orthorhombic NiCo₃ (Pmm2, orthorhombic)
functional: r²SCAN
imaginary part of the interband dielectric function at 0.5 eV: 35
imaginary part of the interband dielectric function at 0.75 eV: 31
imaginary part of the interband dielectric function at 1 eV: 29
imaginary part of the interband dielectric function at 1.25 eV: 35
imaginary part of the interband dielectric function at 1.5 eV: 39
imaginary part of the interband dielectric function at 2 eV: 34

tetragonal SnAlV₄ (P4/mmm, tetragonal)
functional: r²SCAN
imaginary part of the interband dielectric function at 0.5 eV: 12
imaginary part of the interband dielectric function at 0.75 eV: 17
imaginary part of the interband dielectric function at 1 eV: 14
imaginary part of the interband dielectric function at 1.25 eV: 15
imaginary part of the interband dielectric function at 1.5 eV: 24
imaginary part of the interband dielectric function at 2 eV: 24

orthorhombic PdScAs (Pnma, orthorhombic)
functional: r²SCAN
imaginary part of the interband dielectric function at 3 eV: 16
imaginary part of the interband dielectric function at 5 eV: 6.8

trigonal SnRh₂S₃ (P3̄m1, trigonal)
functional: r²SCAN
imaginary part of the interband dielectric function at 0.5 eV: 41
imaginary part of the interband dielectric function at 0.75 eV: 35
imaginary part of the interband dielectric function at 1 eV: 34
imaginary part of the interband dielectric function at 1.25 eV: 26
imaginary part of the interband dielectric function at 1.5 eV: 18
imaginary part of the interband dielectric function at 2 eV: 17

orthorhombic In₄Ni₄La₃ (Immm, orthorhombic)
functional: r²SCAN
imaginary part of the interband dielectric function at 0.5 eV: 75
imaginary part of the interband dielectric function at 0.75 eV: 39
imaginary part of the interband dielectric function at 1 eV: 33
imaginary part of the interband dielectric function at 1.25 eV: 32
imaginary part of the interband dielectric function at 1.5 eV: 25
imaginary part of the interband dielectric function at 2 eV: 23

YPdPtAg (Pmmm)
functional: r²SCAN
imaginary part of the interband dielectric function at 3 eV: 15
imaginary part of the interband dielectric function at 5 eV: 8.4

Y4In5 (P63/mcm)
functional: r²SCAN
imaginary part of the interband dielectric function at 0.5 eV: 96
imaginary part of the interband dielectric function at 0.75 eV: 53
imaginary part of the interband dielectric function at 1 eV: 44
imaginary part of the interband dielectric function at 1.25 eV: 34
imaginary part of the interband dielectric function at 1.5 eV: 26
imaginary part of the interband dielectric function at 2 eV: 21

orthorhombic ZrY₃P₄ (Cmmm, orthorhombic)
functional: r²SCAN
imaginary part of the interband dielectric function at 3 eV: 11
imaginary part of the interband dielectric function at 5 eV: 9.2

CaMgGa2 (Pnma)
functional: r²SCAN
imaginary part of the interband dielectric function at 3 eV: 14
imaginary part of the interband dielectric function at 5 eV: 5.6